DFT results

tetragonal Ga5P4As in No. 82 by r2SCAN → volume of the unit cell (20 atoms) 414.3 Å³, volume per atom 20.72 Å³
hexagonal ZrSiC2 in No. 186 by PBE → volume of the unit cell (8 atoms) 107.5 Å³
hexagonal Na3Ba3BiAs2 in No. 189 by r2SCAN+rVV10 → volume of the unit cell (Z = 1) 285.3 Å³
tetragonal Cs2RbMnF6 in No. 87 by r2SCAN+U → volume of the unit cell (Z = 2) 392.4 Å³, volume per atom 19.62 Å³
tetragonal Ba5CaGa2O2 in No. 139 by PBEsol → volume of the unit cell 579.7 Å³, number of atoms in the cell 20
NbNi3 in Pmmn by r2SCAN → volume of the unit cell (8 atoms) 96.32 Å³
orthorhombic HfSi2O6 in No. 21 by LDA → volume of the unit cell 300.0 Å³, number of formula units Z 2, volume per atom 16.66 Å³
rhombohedral Co3Cu2 in No. 166 by PBEsol → volume of the unit cell (hexagonal axes) 161.5 Å³, number of atoms in the cell 15
Nb6GePt in Pm-3 by PBEsol → volume of the unit cell (8 atoms) 134.2 Å³
SrMo2O4 in P21/m by r2SCAN → volume of the unit cell 175.3 Å³, number of atoms in the cell 14
LuCo3Be2 in P6/mmm by PBEsol → volume of the unit cell (Z = 1) 69.24 Å³
tetragonal Sr2TcO4 in No. 139 by LDA → volume of the unit cell (14 atoms) 182.9 Å³, volume per atom 13.06 Å³